First-principles data

Mo₂Ir (space group P-6m2) was studied in DFT-r2SCAN, where its lowest zone-centre optic mode frequency (negative when imaginary) equals -38.27 cm^-1.

CoPtCu (space group P4/nmm) was studied in DFT-r2SCAN, where its lowest zone-centre optic mode frequency (negative when imaginary) equals 70.79 cm^-1.

Within DFT-r2SCAN, In4AlN5 (space group R3m) (-3% uniaxial strain along [1-100]) is found to have a lowest zone-centre optic mode frequency (negative when imaginary) of 51.99 cm^-1.

Within SevenNet-l3i5+D3(BJ) (machine-learned potential), ZnHgSi₂O₆ (space group R3) is found to have a lowest zone-centre optic mode frequency (negative when imaginary) of 93.00 cm^-1.

L12 TiNi₃ was studied in AM05, where its lowest zone-centre optic mode frequency (negative when imaginary) equals 206.9 cm^-1.

Within DFT-PBEsol, Heusler ScCu₂In is found to have a lowest zone-centre optic mode frequency (negative when imaginary) of 119.4 cm^-1.

Within DFT-PBEsol, BaAu₂Cu₃ (space group P6/mmm) is found to have a lowest zone-centre optic mode frequency (negative when imaginary) of 51.87 cm^-1, a phonon-limited basal-plane resistivity at room temperature of 22.30 micro-ohm cm, a phonon resistivity ρ_ph parallel to c at room temperature of 9.501 micro-ohm cm, an electron-phonon coupling constant λ of 0.360 and a mean free path of electrons at room temperature of 9.093 nm.

Within PET-OMAD-S (machine-learned potential), Y₂PtAg (space group P4/mmm) is found to have a lowest zone-centre optic mode frequency (negative when imaginary) of 78.86 cm^-1.

CsO (space group Cmce) was studied in DFT-r2SCAN, where its lowest zone-centre optic mode frequency (negative when imaginary) equals 36.11 cm^-1, its mean high-frequency relative permittivity equals 3.034 and its directionally averaged long-wavelength refractive index equals 1.742.

Na₂TeI₆ (space group P-31m) (on the lattice of Ag2TeI6) was studied in HSE06+D3, where its lowest zone-centre optic mode frequency (negative when imaginary) equals 20.82 cm^-1.

PdRuF6 (space group R-3) (-1% biaxial strain in the (0001) plane) was studied in DFT-PBEsol, where its lowest zone-centre optic mode frequency (negative when imaginary) equals 133.0 cm^-1.

Within DFT-HSE06, LiLa2NbO6 (space group P21/c) (+3% shear strain between [001] and [010]) is found to have a lowest zone-centre optic mode frequency (negative when imaginary) of 65.32 cm^-1.

AgCu2Bi (space group Pmmn) (on the lattice of InCu2Bi) was studied in DFT-r2SCAN, where its lowest zone-centre optic mode frequency (negative when imaginary) equals 24.55 cm^-1.

Within DFT-HSE06, RuPtGaAl (space group F-43m) is found to have a lowest zone-centre optic mode frequency (negative when imaginary) of 165.6 cm^-1.

Ba₂LaNbO₆ (space group I4/m) (+0.8% uniaxial strain along [100]) was studied in DFT-HSE06, where its lowest zone-centre optic mode frequency (negative when imaginary) equals -61.79 cm^-1.

Pb₂SeTe (space group P4/nmm) (+0.8% biaxial strain in the (001) plane) was studied in DFT-r2SCAN, where its lowest zone-centre optic mode frequency (negative when imaginary) equals -51.44 cm^-1.

LiAsCO (space group Cmcm) was studied in HSE06+D3(BJ), where its lowest zone-centre optic mode frequency (negative when imaginary) equals 76.79 cm^-1.

SrZn₃Al (space group I4mm) was studied in PET-OMat-S (machine-learned potential), where its lowest zone-centre optic mode frequency (negative when imaginary) equals 54.63 cm^-1.

MgLa2Ag (space group Fm-3m) was studied in DFT-HSE06, where its lowest zone-centre optic mode frequency (negative when imaginary) equals 58.04 cm^-1.

NbPt₄ (space group I4/m) was studied in DFT (LDA), where its lowest zone-centre optic mode frequency (negative when imaginary) equals 108.0 cm^-1.

EuOH (space group R-3m) (-4.5% biaxial strain in the (0001) plane, other dimensions held) was studied in DFT-PBEsol, where its lowest zone-centre optic mode frequency (negative when imaginary) equals 100.1 cm^-1.

Within DFT-HSE06, MgY₂Co₂ (space group Immm) (at 1.5 GPa) is found to have a lowest zone-centre optic mode frequency (negative when imaginary) of 111.6 cm^-1.

FrOsF6 (space group R-3) was studied in DFT-r2SCAN, where its lowest zone-centre optic mode frequency (negative when imaginary) equals 54.66 cm^-1.

GaCu₃ (space group Pm-3m) was studied in DFT-HSE06, where its lowest zone-centre optic mode frequency (negative when imaginary) equals 148.4 cm^-1.

Within HSEsol, PtCoSi (space group F-43m) is found to have a lowest zone-centre optic mode frequency (negative when imaginary) of 257.6 cm^-1.

TiRh5 (space group Cmmm) (+2% uniaxial strain along [001], other dimensions held) was studied in DFT-PBEsol, where its lowest zone-centre optic mode frequency (negative when imaginary) equals 131.0 cm^-1.

HgHfCl₆ (space group R-3) was studied in PET-OMat-S (machine-learned potential), where its lowest zone-centre optic mode frequency (negative when imaginary) equals 26.76 cm^-1.

Within PET-OMat-S (machine-learned potential), Ga₅PBi₃Sb (space group Imm2) is found to have a lowest zone-centre optic mode frequency (negative when imaginary) of 30.25 cm^-1.

Within PET-OMat-S (machine-learned potential), HfNiCuIn (space group F-43m) (-2% biaxial strain in the (001) plane) is found to have a lowest zone-centre optic mode frequency (negative when imaginary) of 127.9 cm^-1.

Au2CdSnS4 (space group I-42m) was studied in DFT-r2SCAN, where its lowest zone-centre optic mode frequency (negative when imaginary) equals -41.73 cm^-1.

Al4AsSbBi2 (space group P2/m) (at 2 GPa) was studied in DFT-PBEsol, where its lowest zone-centre optic mode frequency (negative when imaginary) equals -34.61 cm^-1.

MgCdTe2 (space group P-4m2) was studied in DFT-r2SCAN, where its lowest zone-centre optic mode frequency (negative when imaginary) equals 45.35 cm^-1, its lattice thermal conductivity at room temperature, averaged over x, y and z equals 6.226 W/mK, its 300 K lattice thermal conductivity (LTC) transverse to the c axis equals 6.472 W/mK, its κ_L along the c axis at room temperature equals 5.734 W/mK and its Tr(κ_L)/3 at room temperature with zero isotopic mass variance equals 6.383 W/mK.